Calculated properties

La2Pd3CuGa4 (space group P-4m2)
functional: r2SCAN
La-5d N(E_F) per eV per La atom: 0.99
La-4f N(E_F) per eV per La atom: 0.094
Pd-4d N(E_F) per eV per Pd atom: 0.23
Cu-3d N(E_F) per eV per Cu atom: 0.14
Ga-4s N(E_F) per eV per Ga atom: 0.053
Ga-4p N(E_F) per eV per Ga atom: 0.68

BaCoO2Br (space group Cmcm)
functional: r2SCAN+U
E_f: -2.02 eV per atom